DFT results

According to r²SCAN, TlCdInCl6 (P312) has a conventional cell volume of 274.4 Å³, a number of atoms in the cell of 9 and a volume per atom of 30.49 Å³.
At the r²SCAN level, BaCa(CO3)2 (P21/m) shows a unit cell volume (20 atoms) of 266.8 Å³.
At the PET-OMat-S (machine-learned potential) level, Ga3PSb2 (P3m1) shows a unit-cell volume of 322.4 Å³, a number of atoms in the cell of 12 and a volume per atom of 26.86 Å³.
At the CHGNet 0.3.0+D3(BJ) (machine-learned potential) level, Ag3Cu5O4 (Cm) shows a conventional cell volume (Z = 2) of 339.8 Å³.
According to r²SCAN, Y3RuGe2 (Pnma) has a cell volume of 551.8 Å³ and a number of formula units Z of 4.
According to SevenNet-0 (machine-learned potential), Na3PO4 (I-42m) has a conventional cell volume of 224.6 Å³ and a number of atoms in the cell of 16.
According to r2SCAN+D3(BJ)-ATM, C6F6 (P21/c) has a cell volume V of 287.4 Å³ and a number of atoms in the cell of 24.
At the r²SCAN level, tetragonal GeS2 (I-42d) shows a unit cell volume (Z = 4) of 289.3 Å³.
According to optB88-vdW, AgLi2LaBi2 (P-3m1) has a unit cell volume (Z = 1) of 146.4 Å³.
According to PBEsol, La2RuFeSi4 (Amm2) has a cell volume V (Z = 2) of 289.9 Å³.
According to PBEsol, Mg6ZnIn2 (P-62m) has a volume of the conventional unit cell (Z = 1) of 191.6 Å³.
According to PBE, LaPt (Fm-3m) has a unit cell volume of 218.7 Å³ and a number of formula units Z of 4.